rhombohedral Rb2SnTeO6 (R3) by SevenNet-l3i5 (machine-learned potential) → elastic constant C44 19.35 GPa, Poisson's ratio (Hill average) 0.275, longitudinal speed of sound in a polycrystal 4.168 km/s, transverse speed of sound in a polycrystal 2.323 km/s, elastic Debye temperature 296.2 K
trigonal In5Ga3Se5S3 (P3m1) by PET-OMat-S+D3(BJ) (machine-learned potential) → elastic constant C44 8.12 GPa, Poisson's ratio (Hill average) 0.273
cubic AuAgZn2 (Fm-3m) by DFT (PBEsol) → elastic constant C44 63.55 GPa, Poisson's ratio (Hill average) 0.405
tetragonal Cs2CdCl3I (I4mm) by PET-MAD-S 1.6 (machine-learned potential) → elastic constant C44 4.55 GPa, Poisson's ratio (Hill average) 0.290, longitudinal speed of sound in a polycrystal 2.598 km/s, transverse speed of sound in a polycrystal 1.412 km/s, elastic Debye temperature 141.0 K